DFT results

Mg2Ni3Ga (space group R-3m) by DFT-r2SCAN → ω_p 3.8 eV, root-mean-square Fermi velocity 0.46 ×10⁶ m/s, N_↑(E_F) + N_↓(E_F) 0.36 per eV per atom, electron-phonon interaction constant λ_el-ph 0.15, transport electron-phonon coupling constant 0.15, phonon energy at which the cumulative transport electron-phonon coupling reaches half its total 21 meV
rhombohedral CaC6 (space group R-3m, #166) by DFT-r2SCAN → ω_p 6.1 eV, root-mean-square Fermi velocity 0.86 ×10⁶ m/s, ħω_ln 32 meV, λ-weighted rms phonon frequency √⟨ω²⟩ 73 meV, λ⟨ω²⟩ 4600 meV², phonon energy at which the cumulative electron-phonon coupling λ(ω) reaches half its total 35 meV
hexagonal Cu6ZnGe (space group P-6m2, #187) by DFT-r2SCAN → ω_p (E ∥ a) 6.5 eV, plasma energy along the c axis 8.0 eV
CaCd2 (space group P63/mmc) by DFT-r2SCAN → ω_p 4.3 eV, root-mean-square Fermi velocity 0.66 ×10⁶ m/s, N_↑(E_F) + N_↓(E_F) 0.40 per eV per atom, electron-phonon interaction constant λ_el-ph 0.29, transport electron-phonon coupling constant 0.29, phonon energy at which the cumulative transport electron-phonon coupling reaches half its total 10 meV
CaScPt2 (space group P4/mmm) by PBEsol + spin-orbit coupling → ω_p 6.0 eV, root-mean-square Fermi velocity 0.72 ×10⁶ m/s, N_↑(E_F) + N_↓(E_F) 0.50 per eV per atom, electron-phonon interaction constant λ_el-ph 0.26, transport electron-phonon coupling constant 0.30, phonon energy at which the cumulative transport electron-phonon coupling reaches half its total 8.0 meV
rhombohedral Sc8N5 (space group R-3m, #166) by DFT-r2SCAN → ω_p 3.1 eV, root-mean-square Fermi velocity 0.33 ×10⁶ m/s, ħω_ln 33 meV, λ-weighted rms phonon frequency √⟨ω²⟩ 39 meV, λ⟨ω²⟩ 490 meV², phonon energy at which the cumulative electron-phonon coupling λ(ω) reaches half its total 34 meV
hexagonal ThRh2 (space group P6_3/mmc, #194) by PBEsol + spin-orbit coupling → ω_p (E ∥ a) 2.0 eV, plasma energy along the c axis 1.7 eV
ThCr2Si2-type BaRh2As2 (space group I4/mmm) by DFT-r2SCAN → ω_p 4.1 eV, root-mean-square Fermi velocity 0.47 ×10⁶ m/s, ħω_ln 13 meV, λ-weighted rms phonon frequency √⟨ω²⟩ 16 meV, λ⟨ω²⟩ 130 meV², phonon energy at which the cumulative electron-phonon coupling λ(ω) reaches half its total 14 meV
monoclinic Er4Ni2InGe4 (space group C2/m, #12) by DFT-r2SCAN → ω_p 2.6 eV, root-mean-square Fermi velocity 0.42 ×10⁶ m/s, ħω_ln 13 meV, λ-weighted rms phonon frequency √⟨ω²⟩ 16 meV, λ⟨ω²⟩ 66 meV², phonon energy at which the cumulative electron-phonon coupling λ(ω) reaches half its total 13 meV
MgRh6P4 (space group P-6m2) by DFT-r2SCAN → ω_p 2.6 eV, root-mean-square Fermi velocity 0.31 ×10⁶ m/s, ħω_ln 15 meV, λ-weighted rms phonon frequency √⟨ω²⟩ 21 meV, λ⟨ω²⟩ 220 meV², phonon energy at which the cumulative electron-phonon coupling λ(ω) reaches half its total 15 meV
cubic perovskite BaNbO3 (space group Pm-3m) by DFT-r2SCAN → ω_p 4.7 eV, root-mean-square Fermi velocity 0.68 ×10⁶ m/s, N_↑(E_F) + N_↓(E_F) 0.25 per eV per atom, electron-phonon interaction constant λ_el-ph 0.20, transport electron-phonon coupling constant 0.25, phonon energy at which the cumulative transport electron-phonon coupling reaches half its total 48 meV
SrHg2In2 (space group I4/mmm) by DFT-r2SCAN → ω_p (E ∥ a) 6.1 eV, plasma energy along the c axis 5.2 eV